First-principles data

At the r²SCAN level, La8 O8 Se1 Te3 [P4/mmm] shows a vibrational Helmholtz energy A_vib at 50 K of 40 meV/atom, a vibrational Helmholtz energy A_vib at 100 K of 36 meV/atom, a vibrational Helmholtz energy A_vib at 200 K of 18 meV/atom, a vibrational Helmholtz energy A_vib at 298 K of -10 meV/atom, a vibrational Helmholtz energy A_vib at 600 K of -137 meV/atom and a vibrational Helmholtz energy A_vib at 1000 K of -362 meV/atom.

At the optB86b-vdW level, Fr2PdH6 [Fm-3m] shows a Hill-averaged shear modulus G_H of 4.86 GPa, a polycrystalline Young's modulus (Hill) of 13.09 GPa, a C11 of 20.54 GPa, a C12 of 10.91 GPa and a C44 of 4.90 GPa.

At the r²SCAN level, WNi4Pt3 [C2/m] shows a shear modulus of 101 GPa, an elastic modulus of 267 GPa, a Poisson's ratio (μ) of 0.33, a calculated density of 16.1 g/cm3, a B of 254 GPa and a universal anisotropic index of 0.67.

According to r²SCAN, Mg7SCl12 [R-3] has a volume of 22 Å³/atom.

According to r²SCAN, C1 Ga1 Sc1 Y2 [P4/mmm] has a volume of 21 Å³/atom.

At the HSE level, Ag6 Ge3 P12 Si4 Sn3 [Cm] shows a calculated minimum direct band gap of 0.62 eV.

At the r²SCAN level, Ga2 Hg1 S3 Se1 [P1] shows an electron m* at 11° relative to [11̄0] of 0.18 m0, an electron m* at 14° relative to [110] of 0.19 m0 and an electron effective mass m_e* at 9° from the (001) normal of 0.27 m0.

According to r²SCAN, Ag1 Sn3 Sr2 Zn4 [P4̄m2] has a Fermi-level density of states g(E_F) in the presence of SOC of 0.30 per eV per atom.

At the r2SCAN+rVV10 level, Cmcm InVO₄(010)/P3̄m1 La₂O₃(0001) shows an ideal work of separation (W_sep) of 1.88 J m⁻², a shortest interfacial contact distance of 2.05 Å and an interfacial dipole shift of 2.61 eV.

According to r²SCAN, Hf1 Ni1 Pd1 [Amm2] has a volume of 15 Å³/atom.

At the r²SCAN level, β-Ti₂Se (at a temperature of 300 K) shows a 100 × F_cubic/F_harmonic at classical thermal displacements of 15, a four-phonon percentage of the total scattering rate of heat-carrying phonons of 3 and an off-diagonal contribution to lattice thermal conductivity in percent of 4.

According to r²SCAN, Mn1 Ni3 Zr2 [P6₃/mmc] has a single-crystal elastic constant C11 of 270 GPa, a single-crystal elastic constant C12 of 78.9 GPa, a single-crystal elastic constant C13 of 102 GPa, a single-crystal elastic constant C33 of 272 GPa and a single-crystal elastic constant C44 of 48.5 GPa.

According to r2SCAN+rVV10, V_{Te}[0] in alpha-MnTe [P6₃/mmc] (Te-rich limit) has an unrelaxed defect formation energy of 3.71 eV and a change in total magnetic moment of 0.0 μ_B.

According to r2SCAN+SOC, hole carriers in F7 Y1 Zr1 [P2₁] (remark: The holes are so heavy that they may hop rather than move in bands, which the calculation assumes) has a maximum power factor divided by relaxation time at 300 K of 3.4 ×10¹⁰ W/(m K² s), a maximum power factor divided by relaxation time at 600 K of 3.1 ×10¹⁰ W/(m K² s) and a maximum power factor divided by relaxation time at 900 K of 3.5 ×10¹⁰ W/(m K² s).

According to r²SCAN, the (001) surface of Ba2 O5 Sc2 [P4/mmm] has a surface energy per unit area of 0.8 J m⁻².

At the r2SCAN and r2SCAN+rVV10 level, AgZnInSe3 [Cm] shows an electronic dielectric constant of 7.80, a lattice contribution to the static dielectric constant of 2.97, a refraction index of 2.79, a Δn of 0.046, a below-gap reflectance of 0.223 and a clamped-ion polarisability of 25.6 Å³ per formula unit.